First-principles data

Compound; Space group; Functional; Remark; Result
B4C5Ta6Zr; P-6m2, no. 187; r2SCAN meta-GGA; -; net moment 0.00 μB/formula unit
Mn2NSb; P-6m2, no. 187; r2SCAN+rVV10; not the ground state; net magnetic moment per formula unit 7.85 μB
NiSb2Sm; P4/nmm, no. 129; r2SCAN meta-GGA; 4f moments left out; total spin moment 0.00 μB per formula unit
NdFeSi; P4/nmm; r2SCAN meta-GGA; 4f moments left out; total spin moment 0.00 μB/formula unit
AsRbSn; P63mc, no. 186; r2SCAN+rVV10; -; net moment 0.00 μB/formula unit
Fe3CuCo4Mn4Ni4; I4mm; DFT (PBE); another spin order may be lower; total spin moment 31.24 μB/formula unit
C38Mo41; Imm2, no. 44; DFT (PBEsol); -; total spin moment 0.00 μB/formula unit
O2Tb2Te; I4/mmm, no. 139; DFT (PBEsol); other calculations of this phase find no net moment; magnetic moment 12.0 μB per formula unit
CHfSiV; R3m, no. 160; TPSS; another spin order may be lower; total spin moment 0.59 μB per formula unit
AsCrOSi; P4/nmm, no. 129; AM05; -; total spin moment 0.00 μB/formula unit
Bi4Cu8O4S7; I-4m2, no. 119; r2SCAN+rVV10; -; total magnetic moment 0.00 μB/formula unit
Ga2Te3Zn2; I41/amd, no. 141; r2SCAN+rVV10; -; magnetic moment 0.00 μB per formula unit
MnCu2Ag; Fm-3m; r2SCAN meta-GGA; -; total magnetic moment 0.00 μB/formula unit
antiperovskite CuMn3N; Pm-3m, no. 221; DFT (PBEsol); not the ground state; total magnetic moment 4.80 μB per formula unit
As2Mn2O8Sr; R-3, no. 148; PBE+U; -; magnetic moment 0.00 μB per formula unit
Pt2Zn; I4/mmm, no. 139; r2SCAN meta-GGA; -; net moment 0.00 μB per formula unit